Simulation summary

With r²SCAN + SOC, we obtain for In2Se3 (space group Cc) (remark: The undoped crystal's own electrons and holes change the coefficient by 10 μV/K or more up to 10¹⁸ per cm³ at 900 K, and the second set's often at heavier doping and lower temperature too. Those values hang on the gap, and on giving electrons and holes the same relaxation time. r2SCAN usually makes a gap too narrow. HSE06 gives these bands a gap of 1.43 eV) a largest principal value of the undoped σ/τ tensor at 600 K of 0.00032 ×10¹⁸ per Ω m s, a largest principal value of the undoped σ/τ tensor at 900 K of 0.015 ×10¹⁸ per Ω m s, a second-largest eigenvalue of the σ/τ tensor at zero doping and 600 K of 0.00023 ×10¹⁸ per Ω m s, a second-largest eigenvalue of the σ/τ tensor at zero doping and 900 K of 0.012 ×10¹⁸ per Ω m s, a smallest principal value of intrinsic σ/τ at 600 K of 0.00022 ×10¹⁸ per Ω m s and a smallest principal value of intrinsic σ/τ at 900 K of 0.011 ×10¹⁸ per Ω m s.
Calculations on AgCuCdSnSe4 (space group #82) with r²SCAN + SOC (remark: The undoped crystal's own electrons and holes change the coefficient by 10 μV/K or more up to 10¹⁹ per cm³ at 300 K, up to 10²⁰ at 600 K and up to 10²⁰ at 900 K, and the second set's often at heavier doping and lower temperature too. Those values, of which some even have their sign reversed, hang on the gap, and on giving electrons and holes the same relaxation time. r2SCAN usually makes a gap too narrow. HSE06 gives these bands a gap of 0.56 eV) yield an intrinsic σ/τ along the a axis at room temperature of 0.51 ×10¹⁸ per Ω m s, an intrinsic σ/τ along the a axis at 600 K of 1.5 ×10¹⁸ per Ω m s, an intrinsic σ/τ along the a axis at 900 K of 3.0 ×10¹⁸ per Ω m s, a σc/τ (undoped, 300 K) of 0.32 ×10¹⁸ per Ω m s, a σc/τ (undoped, 600 K) of 1.1 ×10¹⁸ per Ω m s and a σc/τ (undoped, 900 K) of 2.3 ×10¹⁸ per Ω m s.
With r²SCAN + SOC, we obtain for TlPt2S3 (space group P-3m1) (remark: The undoped crystal's own electrons and holes change the coefficient by 10 μV/K or more up to 10¹⁹ per cm³ at 900 K, and the second set's often at heavier doping and lower temperature too. Those values hang on the gap, and on giving electrons and holes the same relaxation time. r2SCAN usually makes a gap too narrow. HSE06 gives these bands a gap of 1.51 eV) an intrinsic σ/τ along the a axis at 600 K of 0.00055 ×10¹⁸ per Ω m s, an intrinsic σ/τ along the a axis at 900 K of 0.030 ×10¹⁸ per Ω m s, a σc/τ (undoped, 600 K) of 0.00093 ×10¹⁸ per Ω m s and a σc/τ (undoped, 900 K) of 0.049 ×10¹⁸ per Ω m s.
Calculations on VRuAs (space group #216) with r²SCAN + SOC (remark: The undoped crystal's own electrons and holes change the coefficient by 10 μV/K or more up to 10¹⁹ per cm³ at 600 K and up to 10²⁰ at 900 K, and the second set's often at heavier doping and lower temperature too. Those values, of which some even have their sign reversed, hang on the gap, and on giving electrons and holes the same relaxation time. r2SCAN usually makes a gap too narrow. HSE06 gives these bands a gap of 1.08 eV) yield a 300 K conductivity-to-relaxation-time ratio (undoped) of 0.0012 ×10¹⁸ per Ω m s, a 600 K conductivity-to-relaxation-time ratio (undoped) of 0.23 ×10¹⁸ per Ω m s and a 900 K conductivity-to-relaxation-time ratio (undoped) of 1.8 ×10¹⁸ per Ω m s.
Calculations on Ba9Ge4O (space group #87) with HSE06 + SOC yield a 300 K conductivity-to-relaxation-time ratio (undoped) of 0.00096 ×10¹⁸ per Ω m s, a 600 K conductivity-to-relaxation-time ratio (undoped) of 0.14 ×10¹⁸ per Ω m s and a 900 K conductivity-to-relaxation-time ratio (undoped) of 0.87 ×10¹⁸ per Ω m s.
Calculations on MgOs3B4 (space group #63) with r²SCAN + SOC (remark: The undoped crystal's own electrons and holes change the coefficient by 10 μV/K or more up to 10²¹ per cm³ at 300 K, up to 10²¹ at 600 K and up to 10²¹ at 900 K, and the second set's often at heavier doping and lower temperature too. Those values, of which some even have their sign reversed, hang on the overlap, and on giving electrons and holes the same relaxation time. r2SCAN can close a real gap. HSE06 gives these bands no gap) yield an intrinsic σ/τ along the a axis at room temperature of 240 ×10¹⁸ per Ω m s, an intrinsic σ/τ along the a axis at 600 K of 230 ×10¹⁸ per Ω m s, an intrinsic σ/τ along the a axis at 900 K of 230 ×10¹⁸ per Ω m s, a relaxation-time-normalized electrical conductivity of the undoped crystal parallel to the b axis at room temperature of 68 ×10¹⁸ per Ω m s and a relaxation-time-normalized electrical conductivity of the undoped crystal parallel to the b axis at 600 K of 67 ×10¹⁸ per Ω m s.
Calculations on AgCd2GaTe4 (space group I-42m) with r²SCAN + SOC (remark: The undoped crystal's own electrons and holes change the coefficient by 10 μV/K or more up to 10¹⁸ per cm³ at 900 K, and the second set's often at heavier doping and lower temperature too. Those values hang on the gap, and on giving electrons and holes the same relaxation time. r2SCAN usually makes a gap too narrow. HSE06 gives these bands a gap of 1.18 eV) yield a 600 K conductivity-to-relaxation-time ratio (undoped) of 0.0013 ×10¹⁸ per Ω m s and a 900 K conductivity-to-relaxation-time ratio (undoped) of 0.032 ×10¹⁸ per Ω m s.
Calculations on AgBi2Se3Cl (space group #11) with r²SCAN + SOC (remark: The undoped crystal's own electrons and holes change the coefficient by 10 μV/K or more up to 10¹⁸ per cm³ at 600 K and up to 10¹⁹ at 900 K, and the second set's often at heavier doping and lower temperature too. Those values hang on the gap, and on giving electrons and holes the same relaxation time. r2SCAN usually makes a gap too narrow. HSE06 gives these bands a gap of 0.81 eV) yield a largest principal value of the undoped σ/τ tensor at room temperature of 0.00017 ×10¹⁸ per Ω m s, a largest principal value of the undoped σ/τ tensor at 600 K of 0.083 ×10¹⁸ per Ω m s, a largest principal value of the undoped σ/τ tensor at 900 K of 0.84 ×10¹⁸ per Ω m s, a second-largest eigenvalue of the σ/τ tensor at zero doping and 300 K of 0.00010 ×10¹⁸ per Ω m s, a second-largest eigenvalue of the σ/τ tensor at zero doping and 600 K of 0.053 ×10¹⁸ per Ω m s and a second-largest eigenvalue of the σ/τ tensor at zero doping and 900 K of 0.57 ×10¹⁸ per Ω m s.
With r²SCAN + SOC, we obtain for LaAs2 (space group P21/c) (remark: The undoped crystal's own electrons and holes change the coefficient by 10 μV/K or more up to 10¹⁸ per cm³ at 300 K, up to 10¹⁹ at 600 K and up to 10²⁰ at 900 K, and the second set's often at heavier doping and lower temperature too. Those values, of which some even have their sign reversed, hang on the gap, and on giving electrons and holes the same relaxation time. r2SCAN usually makes a gap too narrow. HSE06 gives these bands a gap of 0.37 eV) a largest principal value of the undoped σ/τ tensor at room temperature of 0.015 ×10¹⁸ per Ω m s, a largest principal value of the undoped σ/τ tensor at 600 K of 0.63 ×10¹⁸ per Ω m s, a largest principal value of the undoped σ/τ tensor at 900 K of 2.7 ×10¹⁸ per Ω m s, a second-largest eigenvalue of the σ/τ tensor at zero doping and 300 K of 0.010 ×10¹⁸ per Ω m s, a second-largest eigenvalue of the σ/τ tensor at zero doping and 600 K of 0.43 ×10¹⁸ per Ω m s and a second-largest eigenvalue of the σ/τ tensor at zero doping and 900 K of 1.9 ×10¹⁸ per Ω m s.
Calculations on Cu3PSe3S (space group #8) with HSE06 + SOC yield a largest principal value of the undoped σ/τ tensor at 600 K of 0.00013 ×10¹⁸ per Ω m s, a largest principal value of the undoped σ/τ tensor at 900 K of 0.0093 ×10¹⁸ per Ω m s, a second-largest eigenvalue of the σ/τ tensor at zero doping and 600 K of 9.7e-05 ×10¹⁸ per Ω m s, a second-largest eigenvalue of the σ/τ tensor at zero doping and 900 K of 0.0080 ×10¹⁸ per Ω m s, a smallest principal value of intrinsic σ/τ at 600 K of 6e-05 ×10¹⁸ per Ω m s and a smallest principal value of intrinsic σ/τ at 900 K of 0.0050 ×10¹⁸ per Ω m s.
With r²SCAN + SOC, we obtain for Pb3SnTe4 (space group #123) (remark: The undoped crystal's own electrons and holes change the coefficient by 10 μV/K or more up to 10¹⁹ per cm³ at 300 K, up to 10¹⁹ at 600 K and up to 10²⁰ at 900 K, and the second set's often at heavier doping and lower temperature too. Those values, of which some even have their sign reversed, hang on the gap, and on giving electrons and holes the same relaxation time. r2SCAN usually makes a gap too narrow. HSE06 gives these bands a gap of 0.06 eV) a 300 K conductivity-to-relaxation-time ratio (undoped) of 1.3 ×10¹⁸ per Ω m s, a 600 K conductivity-to-relaxation-time ratio (undoped) of 3.6 ×10¹⁸ per Ω m s and a 900 K conductivity-to-relaxation-time ratio (undoped) of 7.5 ×10¹⁸ per Ω m s.
Calculations on CuP10 (space group #2) with r²SCAN + SOC (remark: The undoped crystal's own electrons and holes change the coefficient by 10 μV/K or more up to 10¹⁸ per cm³ at 900 K, and the second set's often at heavier doping and lower temperature too. Those values hang on the gap, and on giving electrons and holes the same relaxation time. r2SCAN usually makes a gap too narrow. HSE06 gives these bands a gap of 1.67 eV) yield a 600 K conductivity-to-relaxation-time ratio (undoped) of 0.00018 ×10¹⁸ per Ω m s and a 900 K conductivity-to-relaxation-time ratio (undoped) of 0.010 ×10¹⁸ per Ω m s.
Calculations on KCu3Se2 (space group #12) with r²SCAN + SOC (remark: The undoped crystal's own electrons and holes change the coefficient by 10 μV/K or more up to 10¹⁹ per cm³ at 600 K and up to 10²⁰ at 900 K, and the second set's often at heavier doping and lower temperature too. Those values, of which some even have their sign reversed, hang on the gap, and on giving electrons and holes the same relaxation time. r2SCAN usually makes a gap too narrow. HSE06 gives these bands a gap of 1.02 eV) yield a 300 K conductivity-to-relaxation-time ratio (undoped) of 0.0017 ×10¹⁸ per Ω m s, a 600 K conductivity-to-relaxation-time ratio (undoped) of 0.16 ×10¹⁸ per Ω m s and a 900 K conductivity-to-relaxation-time ratio (undoped) of 0.90 ×10¹⁸ per Ω m s.
Calculations on TaRhGe (space group #62) with r²SCAN + SOC (remark: The undoped crystal's own electrons and holes change the coefficient by 10 μV/K or more up to 10²¹ per cm³ at 300 K, up to 10²¹ at 600 K and up to 10²¹ at 900 K, and the second set's often at heavier doping and lower temperature too. Those values hang on the overlap, and on giving electrons and holes the same relaxation time. HSE06 gives these bands no gap) yield a σc/τ (undoped, 300 K) of 28 ×10¹⁸ per Ω m s, a σc/τ (undoped, 600 K) of 30 ×10¹⁸ per Ω m s and a σc/τ (undoped, 900 K) of 33 ×10¹⁸ per Ω m s.
Calculations on LaPS (space group Pnma) with r²SCAN + SOC (remark: The undoped crystal's own electrons and holes change the coefficient by 10 μV/K or more up to 10¹⁹ per cm³ at 600 K and up to 10²⁰ at 900 K, and the second set's often at heavier doping and lower temperature too. Those values, of which some even have their sign reversed, hang on the gap, and on giving electrons and holes the same relaxation time. r2SCAN usually makes a gap too narrow. HSE06 gives these bands a gap of 0.73 eV) yield a σc/τ (undoped, 300 K) of 0.00020 ×10¹⁸ per Ω m s, a σc/τ (undoped, 600 K) of 0.053 ×10¹⁸ per Ω m s and a σc/τ (undoped, 900 K) of 0.39 ×10¹⁸ per Ω m s.
Calculations on WSe2 (space group #187) with HSE06 + SOC yield a 900 K conductivity-to-relaxation-time ratio (undoped) of 0.0015 ×10¹⁸ per Ω m s.